Task: estimate the PBEsol result for CeRe2SiC in Cmcm.
Answer: energy-averaged 4f-shell hybridization (−3 eV ≤ E − EF ≤ 0) 132 meV